Cr2TiS4 in C2/m | r2SCAN (remark: the magnetic order is undecided) | largest site-resolved magnetic moment: 2.97 μ_B | Js: 0.75 T | modulus of the electron spin polarization P(EF): 16 % | energy by which FM order is favored over the best competing order: 1 meV per magnetic atom
Al2SiO4F2 in Pnma, (010) slab | r2SCAN | surface energy per unit area: 1.10 J/m2